Simulation summary

- PbN2S2 in No. 19: r²SCAN+rVV10 m*_DOS (electrons) 1.7 m0, conduction band effective density of states Nc at 300 K 5.5e+19 cm⁻³, energy distance from the lowest conduction band to the next 0.20 eV, effective hole mass 2.1 m0, m*_DOS,h 4.3 m0, hole effective density of states (Nv) at 300 K 2.3e+20 cm⁻³
- Mn2Se2S in R-3m: r²SCAN+rVV10 G 21.2 GPa, elastic modulus 54.4 GPa, Poisson's ratio 0.29, volumetric mass density 5.05 g/cc, modulus of hydrostatic compression 36.9 GPa, universal elastic anisotropy (AU) 2.1